Calculated properties

[DFT-PBE] Sc2AlN3 [C2/m]: unit-cell volume (Z = 4) = 253.3 Å³, volume per atom = 10.55 Å³
[DFT-r2SCAN] CaSiF6 (calcium hexafluorosilicate) [R-3]: volume of the conventional unit cell (hexagonal axes) = 324.2 Å³, number of formula units Z = 3
[HSE06+D3] VS2IBr [P-1]: volume of the unit cell (10 atoms) = 251.2 Å³
[DFT-r2SCAN] rocksalt silver fluoride [Fm-3m]: unit cell volume (8 atoms) = 119.0 Å³
[PET-OMAD-S (machine-learned potential)] NbTaO5 [P2/m]: unit-cell volume (14 atoms) = 245.5 Å³
[r²SCAN+rVV10] BiLaSbO6 [P21/c]: unit cell volume (Z = 8) = 1060 Å³
[DFT-r2SCAN] orthorhombic calcium titanate: unit cell volume = 222.6 Å³, number of atoms in the cell = 20, volume per atom = 11.13 Å³
[optPBE-vdW] Al5MoTi6 [Cmmm]: cell volume V (24 atoms) = 388.5 Å³, volume per atom = 16.19 Å³
[DFT-PBEsol] Mo2HfN3 [P6322]: conventional cell volume = 124.6 Å³, number of formula units Z = 2
[r²SCAN+rVV10] AgLiK2Te2 [Ibam]: unit-cell volume = 709.2 Å³, number of formula units Z = 4
[HSE12] CuNa4RbO2Se [P4/mmm]: conventional cell volume = 196.2 Å³, number of formula units Z = 1, volume per atom = 21.79 Å³
[r²SCAN, at 300 K with vibrations] Ca2CuO3 (dicalcium cuprate) [Immm]: conventional cell volume (Z = 2) = 151.2 Å³
[rev-vdW-DF2] TiSi2O6 [C2]: cell volume V (Z = 2) = 252.3 Å³
[DFT-PBEsol] Co4VHf3 [P4/mmm]: unit-cell volume = 114.3 Å³, number of atoms in the cell = 8
[r²SCAN+U+rVV10] VMnO3 [P-1]: volume of the unit cell = 105.1 Å³, number of formula units Z = 2
[DFT-HSE06] AuSbAs [P3m1]: unit cell volume (Z = 1) = 65.56 Å³, volume per atom = 21.85 Å³
[RPBE] LiNbO3 (lithium niobate) [Cmcm]: unit cell volume (20 atoms) = 297.4 Å³, volume per atom = 14.87 Å³
[DFT-PBEsol] BaCO3 (barium carbonate) [C2/m]: volume of the unit cell (Z = 4) = 309.4 Å³
[revTPSS] GaAu2Mg [Fm-3m]: cell volume = 267.7 Å³, number of atoms in the cell = 16
[HSEsol] Ni5Ta [F-43m]: unit cell volume = 268.5 Å³, number of formula units Z = 4
[DFT-PBEsol] α-aluminum fluoride: volume of the conventional unit cell (hexagonal axes, Z = 6) = 268.5 Å³
[r²SCAN+rVV10] Ho2Te3 (holmium(III) telluride) [Fddd]: volume of the conventional unit cell = 2704 Å³, number of atoms in the cell = 80
[rev-vdW-DF2] bismuthinite (Bi2S3) [Pnma]: unit cell volume = 499.3 Å³, number of atoms in the cell = 20
[HSE03] PdNi2Zn [P4/mmm]: unit-cell volume = 52.74 Å³, number of atoms in the cell = 4